Calculated properties

crystal, space group, system, method, result
cubic RhBiSe (rhodium bismuth selenide), P2_13, "point defect Ru_Rh, 1/8 substitution", LDA, computed largest gap near EF 0.213 eV; computed energy gap between occupied and unoccupied states 0.000 eV
In2AlPAs2, P3m1, -, B3LYP, computed largest gap near EF 1.481 eV; computed energy gap between occupied and unoccupied states 1.481 eV
monoclinic ordered AgGaSe1.5Te0.5, C2, "point defect Sb_Se (site 1 of 2), 1/12 substitution", HSE06, computed largest gap near EF 0.313 eV; computed energy gap between occupied and unoccupied states 0.000 eV
AuCoO2, P63/mmc, -, HSE06, computed largest gap near EF 1.507 eV; computed energy gap between occupied and unoccupied states 1.507 eV
rhombohedral RaSrBr4 (radium strontium bromide), R-3m, "point defect Bi_Sr, 1/4 substitution", PBEsol, computed largest gap near EF 2.506 eV; computed energy gap between occupied and unoccupied states 0.000 eV
monoclinic Ga2AlB2P5, Cm, "point defect Cd_Ga (site 2 of 2), 1/10 substitution", N12, computed largest gap near EF 0.851 eV; computed energy gap between occupied and unoccupied states 0.000 eV
rhombohedral PbBrI, R-3m, -, rVV10, computed largest gap near EF 1.867 eV; computed energy gap between occupied and unoccupied states 1.867 eV
triclinic CaGe2O5, -, "point defect As_Ge (site 3 of 3), 1/8 substitution", HSE06, computed largest gap near EF 2.157 eV; computed energy gap between occupied and unoccupied states 1.294 eV; total spin moment per cell 1 Bohr magnetons; highest spin moment of any atom 0.263 Bohr magnetons